DFT results

Calculations on amorphous Si60N40 at 2.467 g/cm³ with r²SCAN+rVV10 (remark: a learned potential made the glass) yield a lattice vibrational entropy at 300 K of 1.64 k_B per atom and a zero point energy EZP of 90.4 meV atom⁻¹.
With r²SCAN+rVV10, we obtain for amorphous Si46N34C20 at 2.993 g/cm³ (remark: a learned potential made the glass) a lattice vibrational entropy at 300 K of 1.196 k_B per atom and a zero point energy EZP of 106 meV atom⁻¹.